[r2SCAN] FeCuZn (Pbcm): energy above the hull (EAH) = 66 meV/atom, cohesive energy = 3.35 eV/atom, N(EF) = 0.42 per eV per atom, band value of the electronic specific heat coefficient = 2.97 mJ/(mol K²), density ρ = 8.34 g cm⁻³
[r2SCAN] Hf4Rh3Zn (I4/mmm): energy above the hull (EAH) = 69 meV/atom, cohesive energy = 6.11 eV/atom, N(EF) = 0.57 per eV per atom, band value of the electronic specific heat coefficient = 10.72 mJ/(mol K²), density ρ = 12.83 g cm⁻³, SOC-corrected formation energy = -0.709 eV/atom
[r2SCAN] lanthanum tungsten carbide (LaWC2) (Pnma, #62): energy above the hull (EAH) = 65 meV/atom, cohesive energy = 6.98 eV/atom, N(EF) = 0.29 per eV per atom, band value of the electronic specific heat coefficient = 2.72 mJ/(mol K²), density ρ = 9.61 g cm⁻³, SOC-corrected formation energy = -0.185 eV/atom
[r2SCAN] Zr2MoSi2 (P4/mbm): energy above the hull (EAH) = 8 meV/atom, cohesive energy = 6.11 eV/atom, N(EF) = 0.31 per eV per atom, band value of the electronic specific heat coefficient = 3.65 mJ/(mol K²), density ρ = 6.49 g cm⁻³
[r2SCAN+U] Ag2MnO2(PO4) (C2/m, #12): energy above the hull (EAH) = 90 meV/atom, N(EF) = 0.19 per eV per atom, band value of the electronic specific heat coefficient = 4.5 mJ/(mol K²), density ρ = 5.51 g cm⁻³
[r2SCAN] calcium nickel zinc antimonide (Ca2Ni4ZnSb3) (P-4m2, #115): energy above the hull (EAH) = 17 meV/atom, cohesive energy = 3.72 eV/atom, N(EF) = 0.50 per eV per atom, band value of the electronic specific heat coefficient = 11.8 mJ/(mol K²), density ρ = 6.65 g cm⁻³, SOC-corrected formation energy = -0.531 eV/atom
[r2SCAN] intermetallic BaAgIn2 (Cmcm, #63): energy above the hull (EAH) = 46 meV/atom, cohesive energy = 2.87 eV/atom, N(EF) = 0.47 per eV per atom, band value of the electronic specific heat coefficient = 4.40 mJ/(mol K²), density ρ = 6.71 g cm⁻³
[r2SCAN] intermetallic YRh6In5 (Cmmm, #65): energy above the hull (EAH) = 3 meV/atom, cohesive energy = 4.69 eV/atom, N(EF) = 0.34 per eV per atom, band value of the electronic specific heat coefficient = 9.7 mJ/(mol K²), density ρ = 10.46 g cm⁻³
[r2SCAN] YRuP (P-62m): energy above the hull (EAH) = 66 meV/atom, cohesive energy = 5.78 eV/atom, N(EF) = 0.27 per eV per atom, band value of the electronic specific heat coefficient = 1.92 mJ/(mol K²), density ρ = 7.20 g cm⁻³
[r2SCAN] intermetallic La4Ru3 (C2/m, #12): energy above the hull (EAH) = 40 meV/atom, cohesive energy = 5.18 eV/atom, N(EF) = 0.53 per eV per atom, band value of the electronic specific heat coefficient = 8.82 mJ/(mol K²), density ρ = 8.25 g cm⁻³
[r2SCAN] ZrCoP (Pnma): energy above the hull (EAH) = 0.0 meV/atom, cohesive energy = 5.74 eV/atom, N(EF) = 0.14 per eV per atom, band value of the electronic specific heat coefficient = 0.99 mJ/(mol K²), density ρ = 7.27 g cm⁻³
[r2SCAN] intermetallic Ni5Zn3 (Cmmm, #65): energy above the hull (EAH) = 28 meV/atom, cohesive energy = 3.62 eV/atom, N(EF) = 0.66 per eV per atom, band value of the electronic specific heat coefficient = 12.40 mJ/(mol K²), density ρ = 9.01 g cm⁻³
[r2SCAN+rVV10] intermetallic Mg6InBi5 (P-1, #2): energy above the hull (EAH) = 122 meV/atom, cohesive energy = 2.33 eV/atom, N(EF) = 0.31 per eV per atom, band value of the electronic specific heat coefficient = 8.6 mJ/(mol K²), density ρ = 6.67 g cm⁻³, SOC-corrected formation energy = -0.137 eV/atom
[r2SCAN+U] thallium iron titanium oxide (Tl2FeTiO6) (R3, #146): energy above the hull (EAH) = 128 meV/atom, N(EF) = 0.14 per eV per atom, band value of the electronic specific heat coefficient = 3.2 mJ/(mol K²), density ρ = 8.47 g cm⁻³, SOC-corrected formation energy = -1.662 eV/atom
[r2SCAN] Zr2SeS2 (C2/m, #12): energy above the hull (EAH) = 11 meV/atom, cohesive energy = 5.73 eV/atom, N(EF) = 0.47 per eV per atom, band value of the electronic specific heat coefficient = 5.55 mJ/(mol K²), density ρ = 5.03 g cm⁻³
[r2SCAN] calcium titanium ruthenium oxide (CaTiRuO6) (P-3, #147): energy above the hull (EAH) = 75 meV/atom, cohesive energy = 5.62 eV/atom, N(EF) = 0.46 per eV per atom, band value of the electronic specific heat coefficient = 9.81 mJ/(mol K²), density ρ = 4.21 g cm⁻³
[r2SCAN] intermetallic La3Ag4In7 (C2/m, #12): energy above the hull (EAH) = 0.0 meV/atom, cohesive energy = 3.33 eV/atom, N(EF) = 0.44 per eV per atom, band value of the electronic specific heat coefficient = 14.4 mJ/(mol K²), density ρ = 7.92 g cm⁻³
[r2SCAN] yttrium hafnium oxide (Y15HfO24) (C2, #5): energy above the hull (EAH) = 27 meV/atom, cohesive energy = 7.23 eV/atom, N(EF) = 0.11 per eV per atom, band value of the electronic specific heat coefficient = 10.4 mJ/(mol K²), density ρ = 5.32 g cm⁻³, SOC-corrected formation energy = -3.820 eV/atom
[r2SCAN+rVV10] Zr2SiAsSe2 (P-4m2, #115): energy above the hull (EAH) = 41 meV/atom, cohesive energy = 5.44 eV/atom, N(EF) = 0.32 per eV per atom, band value of the electronic specific heat coefficient = 4.50 mJ/(mol K²), density ρ = 6.48 g cm⁻³
[r2SCAN] Fe2Ni3 (C2/m): energy above the hull (EAH) = 41 meV/atom, cohesive energy = 4.73 eV/atom, N(EF) = 0.66 per eV per atom, band value of the electronic specific heat coefficient = 7.80 mJ/(mol K²), density ρ = 8.62 g cm⁻³
[r2SCAN] rhodium selenide (RhSe) (R3m, #160): energy above the hull (EAH) = 58 meV/atom, cohesive energy = 4.36 eV/atom, N(EF) = 0.47 per eV per atom, band value of the electronic specific heat coefficient = 2.20 mJ/(mol K²), density ρ = 8.43 g cm⁻³
[r2SCAN] intermetallic Cu2Al (P-3m1, #164): energy above the hull (EAH) = 18 meV/atom, cohesive energy = 4.01 eV/atom, N(EF) = 0.23 per eV per atom, band value of the electronic specific heat coefficient = 1.59 mJ/(mol K²), density ρ = 6.92 g cm⁻³
[r2SCAN] HfTi2NiPd3As4 (Pm, #6): energy above the hull (EAH) = 36 meV/atom, cohesive energy = 4.78 eV/atom, N(EF) = 0.16 per eV per atom, band value of the electronic specific heat coefficient = 4.3 mJ/(mol K²), density ρ = 8.72 g cm⁻³, SOC-corrected formation energy = -0.759 eV/atom
[r2SCAN] intermetallic Ca2NiCu (Amm2, #38): energy above the hull (EAH) = 30 meV/atom, cohesive energy = 3.26 eV/atom, N(EF) = 0.41 per eV per atom, band value of the electronic specific heat coefficient = 3.88 mJ/(mol K²), density ρ = 3.74 g cm⁻³